First-principles data

When tetragonal In₂TeSe₄ (No. 87) (evaluated at temperature T = 300 K) is calculated with r2SCAN+rVV10, the 3rd-order/2nd-order force ratio in percent for thermal displacements with classical statistics is 18, the 4ph percentage of the scattering rate of heat-carrying modes is 11 and the tunnelling contribution as a percentage of thermal conductivity is 2.